Calculated properties

Compound	Symmetry	Case	Functional	Remark	Result
hexagonal Al3IrY3GeSi	P-6	-	r2SCAN meta-GGA	metallic, and in good metals electrons carry most of the heat	bulk over shear modulus 1.36; longitudinal sound speed 5.84 km/s; transverse sound speed 3.55 km/s; mean sound speed 3.93 km/s; Debye temperature 434 K; minimum lattice thermal conductivity 0.99 W/(m K)
BaYTl2	P4/mmm	-	r2SCAN meta-GGA	-	absorption of a small sphere in water (400 to 700 nm) 21 μm²/μm³; absorption of a small sphere in water (700 to 1350 nm) 5.9 μm²/μm³
cubic Mo(111) grown on hexagonal Ti5Si3(0001)	-	-	r2SCAN+rVV10	-	work of separation 5.22 J/m²; shortest distance across 2.52 Å; contact potential 1.10 eV
interface of GaAs with In0.3125Al0.3125Ga0.375As on a (001) GaAs substrate	-	-	HSE06+SOC	-	electron barrier from the first layer into the second 0.022 eV; hole barrier from the first layer into the second 0.047 eV; calculated first layer's gap 1.304 eV; calculated second layer's gap 1.373 eV
Mg2Ni4C	I41/amd	-	r2SCAN meta-GGA	-	plasma frequency 3.05 eV; rms Fermi velocity 2.76 ×10⁵ m/s; resistivity times mean free path 16.4 ×10⁻¹⁶ Ω m²; lowest plasma frequency 1.54 eV; highest plasma frequency 3.58 eV; resistivity times mean free path along best axis 12.4 ×10⁻¹⁶ Ω m²
trigonal IrRhInO6	P-31c	-	r2SCAN meta-GGA	-	mean Bader basin volume (In) 12.0 Å³; mean Bader basin volume (Rh) 10.9 Å³; mean Bader basin volume (Ir) 11.0 Å³; mean Bader basin volume (O) 11.7 Å³
monoclinic In3TlCs2I6	C2/m	-	r2SCAN+rVV10	-	energy of formation -0.93 eV per atom
SrTeO3	C2	-	r2SCAN meta-GGA	-	mean electron mass 11.00 electron masses
monoclinic In2Mg2TlCl7	C2/m	-	r2SCAN+rVV10	-	electron mass (at 8° from a) 0.36 m_e; electron mass (along b) 0.53 m_e; electron mass (at 8° from the normal to the ab plane) 1.9 m_e
hexagonal NiZr6Ge2	P-62m	-	r2SCAN meta-GGA	-	shear modulus 62.9 GPa; Young's modulus 162 GPa; Poisson ratio 0.28; density 7.03 g/cm³; hydrostatic bulk modulus 124 GPa; universal anisotropy index 0.15
orthorhombic Zn11Y3	Immm	-	r2SCAN meta-GGA	-	superconducting gap 0.075 meV; London penetration depth 56 nm; coherence length 1000 nm; Sommerfeld coefficient with phonon enhancement 20 mJ/(K² mol of formula units); states of both spins at Fermi level 0.41 per eV per atom; plasma energy 4.2 eV
rhombohedral PtGe4S2Se3	R3m	-	PET-OMAD-S (machine-learned potential)	-	lowest optical phonon at the zone centre (negative if imaginary) -66.54 cm⁻¹
Zr3Nb2Ge3	P63/mcm	-	r2SCAN meta-GGA	-	colour CIELAB (L*) 78; colour CIELAB (a*) -1; colour CIELAB (b*) 4; colour CIELAB (C*) 4
Cs4BaSn3Se9	R3	-	r2SCAN+rVV10	-	calculated band gap 2.11 eV
monoclinic Na2SrMgP2O8	C2/c	-	r2SCAN meta-GGA	-	distance to the next valence band 0.00 eV
orthorhombic PbCdK2	Cmcm	hole carriers	HSE06+SOC	-	Seebeck coefficient at 900 K (doping 1e+18 per cm³) -99 μV/K; Seebeck coefficient at 900 K (doping 1e+19 per cm³) -55 μV/K; Seebeck coefficient at 900 K (doping 1e+20 per cm³) 231 μV/K; Seebeck coefficient at 900 K (doping 1e+21 per cm³) 163 μV/K
NaAgCu2F8	I-4	-	r2SCAN meta-GGA	-	mean electron mass 26.00 electron masses
rhombohedral SrBaNBr	R3m	-	G0W0 from r2SCAN	-	electrons' onset of fast impact ionisation by G0W0 5.44 eV; calculated band gap by G0W0, as the ionisation rates use it 2.86 eV; holes' onset of fast impact ionisation by G0W0 10.5 eV; lifetime of electrons 15 eV above the conduction bottom by G0W0 0.64 fs
monoclinic Pt2Ni5Co2	C2/m	-	r2SCAN+SOC	-	orbital moments (spins along [−0.18 0 1], Co) 0.063 μB; orbital moments (spins along [−0.18 0 1], Pt) 0.077 μB; orbital moments (spins along b, Co) 0.082 μB; orbital moments (spins along b, Pt) 0.080 μB
orthorhombic IrV11	Immm	-	HSE06 hybrid DFT	-	volume 13.0 Å³ per atom
monoclinic VSrSiO5	C2/c	-	r2SCAN+U	-	electron mass (along c) 0.72 m_e; electron mass (normal to the bc plane) 17 m_e
KNaMoO2F4	P4/nmm	(001) surface, ending in O over Na	r2SCAN meta-GGA	-	filled surface states above valence top 0.35 eV; tensile surface stress averaged over directions 0.2 N/m
Na6MnO4	P63mc	-	r2SCAN+U and HSE06	-	highest polar longitudinal frequency 562 cm-1
CdWSbO6	P42nm	-	r2SCAN+U	-	energy above hull 96 meV/atom; density 7.79 g/cm³
Ba4Nb2TcO12	R3m	-	r2SCAN meta-GGA	-	hole mass (in the ab plane) 5.8 m_e
Ag2Mn2TaS6	C2/m	-	r2SCAN meta-GGA	-	states at the Fermi level 0.24 per eV per atom
B4 ZnO	-	Na_Zn-Si_Zn complex	HSE06 hybrid DFT	a level of Na_Zn may be missing	binding energy (positive if they attract) (Fermi level at the valence band's top) 1.14 eV; binding energy (positive if they attract) (Fermi level at mid-gap) 1.14 eV; binding energy (positive if they attract) (Fermi level at the conduction band's bottom) 1.14 eV; binding energy (positive if they attract) (between neutral defects) 3.67 eV
tetragonal PtCaSrBa2	P4/mmm	-	r2SCAN meta-GGA	-	resistivity times mean free path along worst axis 31.8 ×10⁻¹⁶ Ω m²
Te2Se	R3m	-1.2% biaxial strain in the (0001) plane	PET-OMAD-S+D3(BJ) (machine-learned potential)	-	mean lattice thermal conductivity at 300 K 1.986 W/(m K); lattice thermal conductivity across the c axis at 300 K 2.207 W/(m K); lattice thermal conductivity along the c axis at 300 K 1.542 W/(m K); mean lattice thermal conductivity at 300 K with a single isotope of each element 2.006 W/(m K)
AlPO4	P63mc	-	r2SCAN meta-GGA	-	electron density of states mass 0.62 m_e; effective density of conduction states at 300 K 1.2e+19 per cm³; distance to the next conduction band 1.67 eV; hole mass 2.4 m_e; hole density of states mass 11 m_e; effective density of valence states at 300 K 8.8e+20 per cm³
triclinic Mo2EuKO8	P-1	at 300 K	r2SCAN meta-GGA	-	lattice thermal conductivity within one 100 nm grain (a) 1.6 W/(m K); lattice thermal conductivity within one 100 nm grain (b) 1.5 W/(m K); lattice thermal conductivity within one 100 nm grain (c) 0.99 W/(m K)
triclinic Te3SeO8	P-1	Mn_Te	r2SCAN+rVV10, against HSE06's band edges	-	defect's donor level, below the conduction-band bottom 2.98 eV; defect's acceptor level, above the valence-band top 1.48 eV; defect's deepest level, from the nearer band edge 1.60 eV